First-principles data

Rb2K4Ni2O5 (P42/mnm) | PBE+U | largest on-site spin moment: 1.590 Bohr magnetons
trigonal InSnTe (P-3m1) | r²SCAN+rVV10 | V/N: 35.9 A^3/atom
tetragonal ScWTcOs (P4/nmm) | r²SCAN | formation energy per atom: -0.31 eV per atom
Mg6N2Te3 (I4/mmm) | r²SCAN | formation energy per atom: -0.89 eV per atom
Hg2SnSe4 (I-42m) | HSE | formation energy per atom: -0.35 eV per atom
C15 CaNi2 (Fd-3m) | r²SCAN | V/N: 15.0 A^3/atom
hexagonal NaPd2S3 (P6_3mc) | HSE06 with spin-orbit coupling | difference between the direct and fundamental band gaps (HSE06+SOC): 0.03 eV | decrease in the HSE06 bandgap on including SOC: 0.03 eV
fluorite CeO2, ε_biax = -1% in the (001) plane | GGA-PBEsol | minimum optical phonon frequency ω_min at the Γ point (imaginary modes negative): 290.5 1/cm